We ran r²SCAN with HSE06 band edges on a substitutional nitrogen impurity at the oxygen site in tetragonal YNbO4 in I41/a, No. 88 (remark: further charges may be stable) and found that its ZPL energy for electron capture by the 0 charge state is 3.56 eV, its reorganisation energy λ for electron capture by a centre of charge 0 is 1.23 eV, its mean phonon energy E_ph for capture of an electron by the 0 charge state is 58 meV, its S (Huang–Rhys, lower bound) for e⁻ capture at q = 0 is 21.4, its classical activation energy for non-radiative electron capture by a centre of charge 0 is 1.10 eV and its free-to-bound emission peak (radiative electron capture, initial q = 0) is 2.33 eV. We ran r²SCAN+rVV10 with HSE06 band edges on a substitutional promethium impurity at the nickel site in hexagonal Cs2Ni3S4 in P63/mmc, No. 194 and found that its 0–0 transition energy for hole capture starting from charge state 0 is 1.40 eV, its d_FC (hole capture, initial charge state 0) is 0.36 eV, its mean phonon energy E_ph for capture of a hole by the 0 charge state is 28 meV, its Huang–Rhys factor (lower bound) for hole capture in the 0 charge state is 12.7 and its emission peak energy for radiative hole capture in charge state 0 is 1.05 eV. We ran r²SCAN+rVV10 with HSE06 band edges on Rb vacancy in RbKS in Pnma (remark: further charges may be stable) and found that its ZPL energy for electron capture by the 0 charge state is 2.48 eV, its reorganisation energy λ for electron capture by a centre of charge 0 is 0.56 eV, its mean phonon energy E_ph for capture of an electron by the 0 charge state is 18 meV, its S (Huang–Rhys, lower bound) for e⁻ capture at q = 0 is 30.4, its classical activation energy for non-radiative electron capture by a centre of charge 0 is 1.66 eV and its free-to-bound emission peak (radiative electron capture, initial q = 0) is 1.92 eV. We ran r²SCAN+rVV10 with HSE06 band edges on a tin interstitial in orthorhombic SnO in Pmn21, No. 31 (remark: further charges may be stable) and found that its 0–0 transition energy for hole capture starting from charge state +1 is 1.07 eV, its d_FC (hole capture, initial charge state +1) is 0.20 eV, its mean phonon energy E_ph for capture of a hole by the +1 charge state is 39 meV, its classical barrier ΔE_b for non-radiative hole capture in the +1 charge state is 0.92 eV, its emission peak energy for radiative hole capture in charge state +1 is 0.87 eV and its emission FWHM at 300 K for hole capture in charge state +1 is 0.26 eV.